Calculated properties

HISS predicts that Ti3Mo2 (R-3m) (+2% biaxial strain in the (0001) plane) has a lowest zone-center optical phonon frequency (negative if imaginary) of 108.8 1/cm.
r2SCAN gives Li4Be3(PO4)3Cl (P-43n) (at 600 K) a lattice thermal conductivity (kL) of 6.8 W/(m K), a lattice thermal conductivity without isotope scattering of 6.8 W/(m K), a lattice thermal conductivity at a grain size of 100 nm of 4.4 W/(m K), a lattice contribution to the thermal diffusivity of 2.2 mm²/s, a volumetric heat capacity at constant volume of 3.15 MJ/(m³ K) and a heat-capacity-weighted anharmonic phonon linewidth as a percentage of frequency of 2.5.